Calculated properties

When CeLa2Tl3S6 (C2/m) is calculated with r²SCAN+rVV10, the ΔEf is -1.72 eV atom⁻¹.

When Y3Sc4N7 (R3m) is calculated with vdW-DF3-opt2 (remark: doubtful: it includes the strain energy of another functional's geometry), the ΔEf is -2.03 eV atom⁻¹.

When Sc8BiSbTe6 (Immm) is calculated with r²SCAN, the ΔEf is -1.22 eV atom⁻¹.

We ran r²SCAN on PuTb2Ca3N6 (C2/m) and found that its ΔEf is -1.49 eV atom⁻¹.

When Ga2CdBr6 (C2/c) is calculated with r²SCAN+rVV10, the ΔEf is -0.87 eV atom⁻¹.

When CrAg3O6 (Cmc21) is calculated with r²SCAN, the ΔEf is -0.78 eV atom⁻¹.

We ran HSE on Ta2NbSn3Se6 (P-62m) and found that its ΔEf is -0.71 eV atom⁻¹.

When C11H12ClFN2O2 (P-1) is calculated with r²SCAN+rVV10, the ΔEf is -0.33 eV atom⁻¹.

We ran r²SCAN on a configurationally random alloy of Zn0.5Mg0.5TiO3 (R-3) and found that its ΔEf is -2.95 eV atom⁻¹.

When Li2PuF8 (I4/mmm) is calculated with r²SCAN+U, the ΔEf is -2.89 eV atom⁻¹.

When Mg3BeH4F4 (C2) is calculated with r²SCAN+D3(BJ)-ATM (remark: doubtful: it includes the strain energy of another functional's geometry), the ΔEf is -1.81 eV atom⁻¹.

When CsCl-type quicklime is calculated with GGA-PBEsol, the ΔEf is -2.58 eV atom⁻¹. In experiments on CaO (Fm-3m), the formation enthalpy is -635.09 kJ/mol.

We ran r²SCAN+rVV10 on Ag2SbBr5 (Cm) and found that its ΔEf is -0.46 eV atom⁻¹.

When boron subphosphide (B6P) (R-3m) is calculated with r²SCAN, the ΔEf is -0.33 eV atom⁻¹. As measured, it has a formation enthalpy of -129.7 kJ/mol (298 K, from white phosphorus; uncertainty up to 25 kcal/mol; assumed Debye temperature used, vapour equilibrium).

We ran r²SCAN on Ga6IrY (P4/mmm) and found that its ΔEf is -0.48 eV atom⁻¹.

When a configurationally random alloy of NiAl0.733Sc0.267 (Pm-3m) is calculated with r²SCAN, the ΔEf is -0.60 eV atom⁻¹.

When clathrate-I Au3Ba4Ge20 is calculated with MS2, the ΔEf is -0.35 eV atom⁻¹.

When Pr3AsBr3 (I4132) is calculated with r²SCAN+rVV10, the ΔEf is -1.85 eV atom⁻¹.

When tetragonal strontium molybdate is calculated with r²SCAN+rVV10, the ΔEf is -2.81 eV atom⁻¹. As measured, SrMoO4 (I41/a) has a formation enthalpy of -370 kcal/mol, or -2.67 eV/atom (298 K).

We ran DFT-LDA on ordered In0.5Ga0.5Ni (P4/mmm) (remark: doubtful: it includes the strain energy of another functional's geometry) and found that its ΔEf is -0.26 eV atom⁻¹.

When Bi2CaSiO6 (Cmc21) is calculated with r²SCAN, the ΔEf is -2.27 eV atom⁻¹.

We ran GGA-PBEsol on SnGeSb (P-3m1) and found that its ΔEf is 0.17 eV atom⁻¹.

When Sc5PtAu4 (P4/mmm) is calculated with r²SCAN+SOC (remark: doubtful: it includes the strain energy of another functional's geometry), the ΔEf is -0.98 eV atom⁻¹.

When Sn2K2S5 (C2/c) is calculated with GGA-PBE, the ΔEf is -0.77 eV atom⁻¹.

We ran MS1 on HfAl2BaO6 (R32) (remark: doubtful: it includes the strain energy of another functional's geometry) and found that its ΔEf is -3.01 eV atom⁻¹.

When Mg14Pt16Tl3 (P4/mmm) is calculated with r²SCAN, the ΔEf is -0.78 eV atom⁻¹.

When CrSeS (P63mc) is calculated with r²SCAN+rVV10, the ΔEf is -0.62 eV atom⁻¹.

When MgAu2O4 (I41/a) is calculated with r²SCAN+D3(BJ) (remark: doubtful: it includes the strain energy of another functional's geometry), the ΔEf is -0.99 eV atom⁻¹.

When Cr4ZnCuTe8 (F-43m) is calculated with r²SCAN+rVV10, the ΔEf is -0.43 eV atom⁻¹.

We ran r²SCAN+rVV10 on cesium dichloroiodide (CsICl2) (R-3m) and found that its ΔEf is -1.28 eV atom⁻¹.

When Al7Y2NaC7 (P-3m1) is calculated with r²SCAN, the ΔEf is -0.35 eV atom⁻¹.

When Zn2Ir2La (P4/mmm) is calculated with r²SCAN, the ΔEf is -0.57 eV atom⁻¹.